DFT results

1. BaCo2As2 [Fmmm]: r2SCAN conventional cell volume (20 atoms) 385.1 Å³
2. tetragonal BaNi2Si2O7 [I4/mmm, tetragonal]: SevenNet-0 (machine-learned potential) (remark: not the ground state) conventional cell volume (Z = 2) 245.3 Å³, volume per atom 10.22 Å³
3. orthorhombic BeZnSnGeP4 [Ama2, orthorhombic]: PET-MAD-S 1.6 (machine-learned potential) conventional cell volume (Z = 4) 641.9 Å³
4. trigonal SrMg2P2 [P-3m1, trigonal]: PBEsol conventional cell volume 113.8 Å³, number of atoms in the cell 5, volume per atom 22.76 Å³
5. monoclinic NaLiTiSe3 [Cm, monoclinic]: r2SCAN conventional cell volume (12 atoms) 263.5 Å³
6. B1 yttrium mononitride: PBE conventional cell volume (Z = 4) 118.2 Å³
7. monoclinic SnPtS2TeSe [C2/m, monoclinic]: r²SCAN+D3(BJ) conventional cell volume (24 atoms) 579.1 Å³, volume per atom 24.13 Å³
8. trigonal GaAl2As2Sb [P3m1, trigonal]: PET-OMat-S (machine-learned potential) conventional cell volume (6 atoms) 155.0 Å³
9. VTcGa [I4mm]: r2SCAN conventional cell volume (6 atoms) 83.76 Å³
10. monoclinic Ba3Sc2Bi4 [C2/m, monoclinic]: r2SCAN conventional cell volume 716.0 Å³, number of atoms in the cell 18, volume per atom 39.78 Å³
11. monoclinic Na4SnO3 [Cc, monoclinic]: r²SCAN+rVV10 conventional cell volume 520.6 Å³, number of atoms in the cell 32
12. hexagonal Cs4SnPCl3 [P-6m2, hexagonal]: PBE conventional cell volume 434.5 Å³, number of formula units Z 1